Simulation summary

r2SCAN gives triclinic MgCdMn₄S₂Se₄ (P1) (remark: not the ground state) a total magnetization of 20.00 μB per formula unit.
BLYP gives hexagonal LuCo₃B₂ (P6/mmm) a net magnetic moment of 0.00 μB per formula unit.
r2SCAN predicts that monoclinic SrRuF₅ (C2/c) has a net magnetic moment of 0.00 μB per formula unit.
HSE06+D3 predicts that orthorhombic NCl₃ (Cmc2₁) has a total magnetic moment per formula unit of 0.00 μB.
r2SCAN+D4 predicts that MoBrCl3 (C2/m) (remark: the magnetic order is undecided) has a net magnetic moment of 1.0 μB/formula unit.
vdW-DF-cx+U gives CuMoO₄-III (remark: other calculations of this phase find no net moment) a net moment of 1.00 μB/formula unit.
r2SCAN+U gives CoMo2Sb2O10 (C2/c) a magnetic moment of 3.0 μB/formula unit.
r2SCAN predicts that orthorhombic Rb₂P₃ (Fmmm) has a net moment per formula unit of 0.00 μB.
r2SCAN gives tetragonal ScMg₂Si₂ (P4/mmm) a total magnetic moment of 0.00 μB/formula unit.
r2SCAN predicts that FeCoB2 (Pmc21) (remark: other calculations of this phase find no net moment) has a net moment per formula unit of 1.13 μB.
PBEsol gives cubic GdS (Fm-3m) (remark: not the ground state) a magnetic moment per formula unit of 6.81 μB.
PBE gives cubic CoPtAl₂ (Fm-3m) (remark: other calculations of this phase find no net moment) a total magnetic moment of 1.09 μB per formula unit.
PBEsol gives hexagonal Co₃Ge (P-6m2) a magnetic moment of 0.00 μB/formula unit.
r2SCAN gives triclinic Ni₃As₂O₈ (P-1) (remark: other calculations of this phase find no net moment) a total magnetic moment of 4.00 μB/formula unit.
r2SCAN gives cubic Mg₂PtGa (F-43m) a net magnetic moment per f.u. of 0.00 μB.
r2SCAN predicts that orthorhombic ScNiCu₂ (Pmmn) has a net magnetic moment of 0.00 μB per formula unit.
PBE predicts that orthorhombic La₂Rh₃Ni₂C₄ (Fmmm) has a magnetic moment of 0.00 μB/formula unit.
r2SCAN predicts that orthorhombic EuH₂ (Pnma) has a magnetic moment of 7.00 μB/formula unit.
r2SCAN gives trigonal LiNb₆N₃S₆ (P-31m) a total magnetic moment of 0.00 μB per formula unit.
r2SCAN gives akimotoite (MgSiO3) (R-3) a magnetic moment of 0.00 μB per formula unit.
r2SCAN predicts that orthorhombic BaAl₂S₄ (Fdd2) has a magnetic moment of 0.00 μB/formula unit.
r2SCAN+rVV10 predicts that orthorhombic InPbBi (Pnma) has a net moment per formula unit of 0.00 μB.
r2SCAN+U gives orthorhombic Mg₁₄CrVO₁₆ (Pmmm) a net magnetic moment of 0.00 μB/formula unit.
r2SCAN predicts that tetragonal VMnAl₂ (P4/mmm) (remark: another spin order may be lower) has a magnetic moment per formula unit of 3.31 μB.